Simulation summary

Tl2MgNp3O12 (P-1) was studied in r²SCAN+U, where its net spin magnetisation including spin-orbit coupling equals 0.94 μB per formula unit.
Within r²SCAN+rVV10, AuPd₂Cs₂ (R-3m) is found to have a net spin magnetisation including spin-orbit coupling of 0.26 μB per formula unit.
Within DFT-r2SCAN, Sn₃Lu₅O (I4/mcm) is found to have a net spin magnetisation including spin-orbit coupling of 1.00 μB per formula unit.
η-carbide Mn₃W₃C was studied in DFT-r2SCAN, where its net spin magnetisation including spin-orbit coupling equals 3.04 μB per formula unit.
Pu₂CeRb₃O₉ (Cm) was studied in DFT-r2SCAN, where its net spin magnetisation including spin-orbit coupling equals 4.73 μB per formula unit.
Within r²SCAN+rVV10, PtLa₆As₂S₃ (C2/m) is found to have a net spin magnetisation including spin-orbit coupling of 0.34 μB per formula unit.
Bi₃Sr₅ (P6₃/mcm) was studied in r²SCAN+rVV10, where its net spin magnetisation including spin-orbit coupling equals 0.94 μB per formula unit.
Within DFT-r2SCAN, Hg₃Rb₅F₁₂ (P-62m) is found to have a net spin magnetisation including spin-orbit coupling of 0.96 μB per formula unit.
Within DFT-r2SCAN, PtMn₃ (P6₃/mmc) is found to have a net spin magnetisation including spin-orbit coupling of 3.67 μB per formula unit.
Within r²SCAN+rVV10, Bi₃Sr₅Ba₂O₂ (I4/mmm) is found to have a net spin magnetisation including spin-orbit coupling of 0.74 μB per formula unit.
Within DFT-r2SCAN, Ni₅Sb (Cmmm) is found to have a net spin magnetisation including spin-orbit coupling of 1.26 μB per formula unit.
Within DFT-r2SCAN, KBa2WO6 (P21/c) is found to have a net spin magnetisation including spin-orbit coupling of 1.00 μB per formula unit.
Ti4WAu3 (P4/mmm) was studied in DFT-r2SCAN, where its net spin magnetisation including spin-orbit coupling equals 2.81 μB per formula unit.
Within DFT-r2SCAN, Ti3IrPdIn3 (P-6) is found to have a net spin magnetisation including spin-orbit coupling of 0.07 μB per formula unit.
Bi₂Sn₂La₅ (Cmce) was studied in r²SCAN+rVV10, where its net spin magnetisation including spin-orbit coupling equals 0.92 μB per formula unit.
Within DFT-r2SCAN, Y2Hf3Ge4 (P41212) is found to have a net spin magnetisation including spin-orbit coupling of 0.39 μB per formula unit.